Calculations on trigonal CeThO4 (P-3m1) with r2SCAN+rVV10 yield a volume of the conventional unit cell of 417.0 Å³ and a number of atoms in the cell of 30.